First-principles data

## CuSiO3·H2O [R-3]
HSE results
unit cell volume (hexagonal axes, 144 atoms): 1440 Å³

## monoclinic ZnGa2TiO6 [Cm, #8]
r²SCAN results
unit cell volume: 1693 Å³
number of formula units Z: 16
volume per atom: 10.58 Å³

## trigonal Mg2Hg2SSe3 [P3m1, #156]
r²SCAN results
unit cell volume (8 atoms): 216.1 Å³

## chalcopyrite cadmium silicon arsenide [I-42d, #122]
HSE results
unit cell volume: 383.7 Å³
number of formula units Z: 4

## tetragonal W3Ru4Ti [I4/mmm, #139]
PET-OMat-S (machine-learned potential) results
unit cell volume (16 atoms): 240.2 Å³

## tetragonal FeAlB [I41/amd, #141]
r²SCAN results
unit cell volume (24 atoms): 241.7 Å³

## monoclinic TaVO5 [P2/m, #10]
r²SCAN results
unit cell volume (14 atoms): 213.0 Å³

## monoclinic molybdenum pentafluoride (MoF5) [C2/m, #12]
PET-OMATPES (a learned potential that was trained on r2SCAN), at its own relaxed structure and not DFT's results
unit cell volume (Z = 8): 653.8 Å³

## tetragonal BaLaCoS4 [I4mm, #107]
r²SCAN results
unit cell volume: 319.5 Å³
number of formula units Z: 2

## ScCrGe2 [Pbam]
r²SCAN results
unit cell volume: 802.1 Å³
number of formula units Z: 12
volume per atom: 16.71 Å³

## Ti4N [Pm-3m]
HISS results
unit cell volume: 70.70 Å³
number of formula units Z: 1

## cubic CsTaF3 [Pm-3m, #221]
HISS results
unit cell volume: 81.91 Å³
number of formula units Z: 1

## rhombohedral CaZrSb2 [R-3m, #166]
GGA-PBE results
unit cell volume (hexagonal axes, Z = 3): 339.4 Å³
volume per atom: 28.28 Å³

## BaSrHgSn [P4/nmm]
r²SCAN results
unit cell volume (8 atoms): 279.5 Å³

## wurtzite-derived BeCN2
GGA-PBE results
unit cell volume: 99.68 Å³
number of atoms in the cell: 16

## K2AgIn3Se6 [C2/c]
BEEF-vdW results
unit cell volume (Z = 8): 3116 Å³
volume per atom: 32.46 Å³